First-principles data

1. fluorite-type CoSi2 (Fm-3m): PET-OMat-S (machine-learned potential) unit-cell volume 153.7 Å³, number of atoms in the cell 12, volume per atom 12.81 Å³
2. tetragonal TiCeGe (I4/mmm): r2SCAN unit-cell volume (12 atoms) 274.8 Å³
3. rhombohedral neodymium gallium borate (NdGa<sub>3</sub>(BO<sub>3</sub>)<sub>4</sub>) (R32): HSE06 unit-cell volume (hexagonal axes, 60 atoms) 588.0 Å³
4. hexagonal Ti<sub>2</sub>ZnBaN<sub>4</sub> (P6<sub>3</sub>22): r2SCAN unit-cell volume (Z = 2) 269.8 Å³
5. Ag2GeO3 (P212121): r2SCAN unit-cell volume 344.2 Å³, number of atoms in the cell 24
6. monoclinic Ge<sub>2</sub>H<sub>6</sub>Zn (P2<sub>1</sub>/c): optB88-vdW unit-cell volume (18 atoms) 256.4 Å³
7. tetragonal CdZnFe<sub>2</sub>Ti<sub>8</sub> (I4/mmm): r2SCAN unit-cell volume 374.7 Å³, number of formula units Z 2, volume per atom 15.61 Å³
8. trigonal SnGe<sub>6</sub>Pb (P3m1): r2SCAN unit-cell volume 210.1 Å³, number of atoms in the cell 8, volume per atom 26.26 Å³
9. monoclinic Ge<sub>4</sub>SnSiN<sub>8</sub> (Pm): PBEsol unit-cell volume 177.1 Å³, number of formula units Z 1, volume per atom 12.65 Å³
10. tetragonal FeCoN<sub>2</sub> (P-4m2): r2SCAN unit-cell volume 41.00 Å³, number of formula units Z 1
11. WMoGe4 (C2/m): r2SCAN unit-cell volume 180.6 Å³, number of formula units Z 2, volume per atom 15.05 Å³
12. monoclinic IrSbAs (P2<sub>1</sub>/c): PBEsol unit-cell volume (Z = 4) 235.7 Å³
13. tetragonal Mn<sub>4</sub>Mg<sub>4</sub>Si<sub>3</sub>Ge (I4mm): PET-OMat-S (machine-learned potential) (remark: not the ground state) unit-cell volume (24 atoms) 376.9 Å³
14. cubic Al<sub>2</sub>AgCo (Fm-3m): AM05 unit-cell volume 215.2 Å³, number of formula units Z 4
15. trigonal Ta<sub>2</sub>Nb (P-3m1): PBEsol unit-cell volume 54.48 Å³, number of formula units Z 1, volume per atom 18.16 Å³
16. rock-salt aluminum arsenide: GFN1-xTB (tight binding) unit-cell volume 132.5 Å³, number of formula units Z 4, volume per atom 16.56 Å³